compound  symmetry  theory  result
C15 HfCo2  -  r²SCAN + SOC  orbital moment μL of Hf for spins parallel to the a axis -0.024 μ_B; orbital moment μL of Co for spins parallel to the a axis 0.085 μ_B
YInVCl6  P-31c  r²SCAN + SOC  orbital moment of V for c-axis magnetisation -0.025 μ_B; orbital moment μL of V with magnetisation parallel to [1 −1 0] -0.025 μ_B
CrRh3  Pm-3m  r²SCAN + SOC  orbital moment μL of Cr for spins parallel to the a axis 0.005 μ_B
monoclinic NbFe2Ni8  C2/m, No. 12  r²SCAN + SOC  Nb orbital moment for magnetization along the b axis -0.007 μ_B
ThCr2Si2-type TlCo2S2  -  r²SCAN + SOC  orbital moment of Co for c-axis magnetisation 0.075 μ_B; orbital moment μL of Co for spins parallel to the a axis 0.087 μ_B
orthorhombic ScTi2Pd3  Cmmm, No. 65  r²SCAN + SOC  orbital moment μL of Sc for spins parallel to the a axis 0.001 μ_B
tetragonal FeCoPt2  I4/mmm, No. 139  r²SCAN + SOC  orbital moment of Co for c-axis magnetisation 0.079 μ_B